Calculated properties

Formula  Method  Remark  VBO (HfNCl − GaSe) [eV]
GaSe on HfNCl  r2SCAN+rVV10 with HSE06 band edges  this method failed a lab check: barrier for holes  -1.144